With DFT (r2SCAN), we obtain for the Ag host with As solute at T = 800 K a free energy of segregation to grain boundaries of -0.157 eV, a segregation energy at the deepest site of -0.535 eV and a volume added per dissolved atom of 1.90 Å³.
Calculations on Ag in Al at 400 K with DFT (r2SCAN) yield a free energy of segregation to grain boundaries of -0.225 eV, a segregation energy at the deepest site of -0.273 eV and a volume added per dissolved atom of 1.89 Å³.